Computed values

hexagonal Ti4MoN5 in No. 187; PET-OMat-S (machine-learned potential); volume of the conventional unit cell 98.72 Å³; number of atoms in the cell 10
orthorhombic Li3BaCuSe3 in No. 25; r²SCAN+rVV10; volume of the conventional unit cell 161.4 Å³; number of atoms in the cell 8
tetragonal MoCrN in No. 129; HSE12s; volume of the conventional unit cell 61.34 Å³; number of atoms in the cell 6
orthorhombic germanium disulfide; r2SCAN meta-GGA; volume of the conventional unit cell 1930 Å³; number of atoms in the cell 72
MnCo2AuN in P4/mmm; HSE06 hybrid DFT; volume of the conventional unit cell 60.78 Å³; number of atoms in the cell 5; volume per atom 12.16 Å³
hexagonal Sr3CoC3N3 in No. 176; HSE06 hybrid DFT; volume of the conventional unit cell (20 atoms) 350.9 Å³; volume per atom 17.54 Å³
tetragonal Y3Ir2Au in No. 123; BLYP; volume of the conventional unit cell (6 atoms) 131.8 Å³
tetragonal LaScS2 in No. 123; r²SCAN+SOC; volume of the conventional unit cell (Z = 1) 89.08 Å³